{"compound": "rock-salt NZr", "method": "SevenNet-0 (machine-learned potential)", "volume of the conventional unit cell (Z = 4) [Å³]": 98.34, "volume per atom [Å³]": 12.29}
{"compound": "O6PbSrTiZr", "space_group": "Pm", "method": "DFT (PBE)", "unit-cell volume [Å³]": 139.4, "number of formula units Z": 1}
{"compound": "BGe2Mo6", "space_group": "P-31m", "method": "DFT (LDA)", "unit-cell volume (Z = 1) [Å³]": 141.7}
{"compound": "B3N4Sb", "space_group": "Pmm2", "method": "PBE+D3(BJ)", "unit cell volume (8 atoms) [Å³]": 104.9}
{"compound": "AsIn4N3", "space_group": "Pmm2", "method": "DFT (r2SCAN)", "cell volume [Å³]": 145.7, "number of atoms in the cell": 8}
{"compound": "defect chalcopyrite Al2HgSe4", "method": "PET-MAD-S 1.6 (machine-learned potential)", "volume of the unit cell [Å³]": 365.6, "number of formula units Z": 2, "volume per atom [Å³]": 26.11}
{"compound": "La2O7Sn2", "space_group": "Fd-3m", "method": "DFT (r2SCAN)", "cell volume V [Å³]": 1235, "number of formula units Z": 8}
{"compound": "GaLu2Ni", "space_group": "P4/mmm", "method": "MACE-MPA-0 (machine-learned potential)", "unit-cell volume (Z = 1) [Å³]": 79.32, "volume per atom [Å³]": 19.83}
{"compound": "C2NbV", "space_group": "P4/mmm", "method": "PET-OMAD-S (machine-learned potential)", "unit cell volume [Å³]": 40.04, "number of atoms in the cell": 4, "volume per atom [Å³]": 10.01}
{"compound": "C3GeSi3Sn", "space_group": "R3m", "method": "DFT (PBE)", "unit cell volume (hexagonal axes, 24 atoms) [Å³]": 346.1}
{"compound": "CaCd2PSb", "space_group": "P3m1", "method": "DFT (PBEsol)", "unit cell volume (5 atoms) [Å³]": 123.9}
{"compound": "Cs2Se", "space_group": "Pnma", "method": "r2SCAN+rVV10", "cell volume [Å³]": 513.0, "number of atoms in the cell": 12, "volume per atom [Å³]": 42.75}
{"compound": "Ge2Mn2O4Th3", "space_group": "I4/mmm", "method": "DFT (r2SCAN)", "cell volume V (Z = 2) [Å³]": 370.7}
{"compound": "kesterite Cu2ZnSnSe4", "space_group": "I-4", "method": "DFT (PBEsol)", "unit cell volume (16 atoms) [Å³]": 363.6}
{"compound": "Rh3Zr5", "space_group": "P6_3/mcm", "method": "DFT (r2SCAN)", "unit-cell volume (Z = 2) [Å³]": 307.7}
{"compound": "CrFe11Si4", "space_group": "R-3m", "method": "DFT (r2SCAN)", "volume of the conventional unit cell (hexagonal axes, 48 atoms) [Å³]": 532.8, "volume per atom [Å³]": 11.10}